DFT results

At the HSE06+SOC level, holes in BaAgInF6 (space group P312) (remark: The holes are so heavy that they may hop rather than move in bands, which the calculation assumes) shows a maximum power factor per unit relaxation time (PF/τ) at 300 K of 1.7 ×10¹⁰ W/(m K² s), a maximum power factor per unit relaxation time (PF/τ) at 600 K of 1.2 ×10¹⁰ W/(m K² s) and a maximum power factor per unit relaxation time (PF/τ) at 900 K of 0.90 ×10¹⁰ W/(m K² s).

At the r2SCAN+SOC level, mobile holes (h⁺) in spinel Y2ZnS4 (remark: The undoped crystal's own electrons and holes change the coefficient by 10 μV/K or more up to 10¹⁸ per cm³ at 900 K, and the second set's often at heavier doping and lower temperature too. Those values hang on the gap, and on giving electrons and holes the same relaxation time. r2SCAN usually makes a gap too narrow. HSE06 gives these bands a gap of 1.61 eV) shows a maximum power factor per unit relaxation time (PF/τ) at 300 K of 11 ×10¹⁰ W/(m K² s), a maximum power factor per unit relaxation time (PF/τ) at 600 K of 33 ×10¹⁰ W/(m K² s) and a maximum power factor per unit relaxation time (PF/τ) at 900 K of 50 ×10¹⁰ W/(m K² s).

According to HSE06+SOC, n-type conduction in Zr2TiNi3PdAs4 (space group Pm, #6) has a maximum power factor per unit relaxation time (PF/τ) at 300 K of 5.6 ×10¹⁰ W/(m K² s), a maximum power factor per unit relaxation time (PF/τ) at 600 K of 13 ×10¹⁰ W/(m K² s) and a maximum power factor per unit relaxation time (PF/τ) at 900 K of 13 ×10¹⁰ W/(m K² s).

According to HSE06+SOC, holes in BaMoO4 (space group P21/m) has a maximum power factor per unit relaxation time (PF/τ) at 300 K of 19 ×10¹⁰ W/(m K² s), a maximum power factor per unit relaxation time (PF/τ) at 600 K of 32 ×10¹⁰ W/(m K² s) and a maximum power factor per unit relaxation time (PF/τ) at 900 K of 37 ×10¹⁰ W/(m K² s).

At the r2SCAN+SOC level, n-type conduction in Sr2NF (strontium nitride fluoride) (space group Fd-3m, #227) shows a max. power factor/τ (Seebeck magnitude ≥ 100 μV/K, T = 600 K) of 7.0 ×10¹⁰ W/(m K² s) and a max. power factor/τ (Seebeck magnitude ≥ 100 μV/K, T = 900 K) of 18 ×10¹⁰ W/(m K² s).

According to r2SCAN+SOC, holes in ZnIr2S4 (space group Fd-3m) (remark: The undoped crystal's own electrons and holes change the coefficient by 10 μV/K or more up to 10¹⁸ per cm³ at 900 K, and the second set's often at heavier doping and lower temperature too. Those values hang on the gap, and on giving electrons and holes the same relaxation time. r2SCAN usually makes a gap too narrow. HSE06 gives these bands a gap of 2.13 eV) has a maximum power factor per unit relaxation time (PF/τ) at 300 K of 35 ×10¹⁰ W/(m K² s), a maximum power factor per unit relaxation time (PF/τ) at 600 K of 61 ×10¹⁰ W/(m K² s) and a maximum power factor per unit relaxation time (PF/τ) at 900 K of 77 ×10¹⁰ W/(m K² s).

At the HSE06+SOC level, n-type conduction in ordered Mg0.5Hg0.25Zn0.25Se (space group I-42m, #121) shows a maximum power factor per unit relaxation time (PF/τ) at 300 K of 1.6 ×10¹⁰ W/(m K² s), a maximum power factor per unit relaxation time (PF/τ) at 600 K of 4.4 ×10¹⁰ W/(m K² s) and a maximum power factor per unit relaxation time (PF/τ) at 900 K of 7.8 ×10¹⁰ W/(m K² s).

According to r2SCAN+SOC, n-type conduction in Na2CS3 (disodium trithiocarbonate) (space group C2/c, #15) has a maximum power factor per unit relaxation time (PF/τ) at 300 K of 8.7 ×10¹⁰ W/(m K² s), a maximum power factor per unit relaxation time (PF/τ) at 600 K of 19 ×10¹⁰ W/(m K² s) and a maximum power factor per unit relaxation time (PF/τ) at 900 K of 28 ×10¹⁰ W/(m K² s).

According to r2SCAN+SOC, n-type conduction in PtSi3P2 (space group P1, #1) (remark: The undoped crystal's own electrons and holes change the coefficient by 10 μV/K or more up to 10¹⁸ per cm³ at 900 K, and the second set's often at heavier doping and lower temperature too. Those values hang on the gap, and on giving electrons and holes the same relaxation time. r2SCAN usually makes a gap too narrow. HSE06 gives these bands a gap of 1.00 eV) has a maximum power factor per unit relaxation time (PF/τ) at 300 K of 14 ×10¹⁰ W/(m K² s).

At the r2SCAN+SOC level, n-type conduction in CuAu-ordered In0.5Al0.5As shows a max. power factor/τ (Seebeck magnitude ≥ 100 μV/K, T = 300 K) of 1.2 ×10¹⁰ W/(m K² s) and a max. power factor/τ (Seebeck magnitude ≥ 100 μV/K, T = 600 K) of 4.0 ×10¹⁰ W/(m K² s).

According to r2SCAN+SOC, n-type conduction in ZnZrO3 (zinc zirconate) (space group R-3c, #167) has a max. power factor/τ (Seebeck magnitude ≥ 100 μV/K, T = 300 K) of 3.0 ×10¹⁰ W/(m K² s) and a max. power factor/τ (Seebeck magnitude ≥ 100 μV/K, T = 600 K) of 8.1 ×10¹⁰ W/(m K² s).

According to r2SCAN+SOC, holes in CuHg2GaS4 (space group I-4) (remark: The undoped crystal's own electrons and holes change the coefficient by 10 μV/K or more up to 10¹⁸ per cm³ at 300 K, up to 10²⁰ at 600 K and up to 10²⁰ at 900 K, and the second set's often at heavier doping and lower temperature too. Those values, of which some even have their sign reversed, hang on the gap, and on giving electrons and holes the same relaxation time. r2SCAN usually makes a gap too narrow. HSE06 gives these bands a gap of 0.97 eV) has a maximum power factor per unit relaxation time (PF/τ) at 300 K of 16 ×10¹⁰ W/(m K² s), a maximum power factor per unit relaxation time (PF/τ) at 600 K of 40 ×10¹⁰ W/(m K² s) and a maximum power factor per unit relaxation time (PF/τ) at 900 K of 55 ×10¹⁰ W/(m K² s).